Task: estimate the r²SCAN result for Fe₃PdAs₈ [P2/m, #10].
Answer: calculated band gap Eg 0.00 eV